DFT results

## Ag6AlSb in Pmm2
PBE results
unit-cell volume (Z = 1): 148.5 Å³
volume per atom: 18.56 Å³

## aluminum nitride in F-43m
PBEsol results
unit-cell volume (8 atoms): 83.84 Å³

## RbMgP3O6 in R3
r2SCAN results
unit-cell volume (hexagonal axes, Z = 3): 535.6 Å³
volume per atom: 16.23 Å³

## V2MoN3 in R32
r2SCAN results
unit-cell volume (hexagonal axes, 18 atoms): 162.5 Å³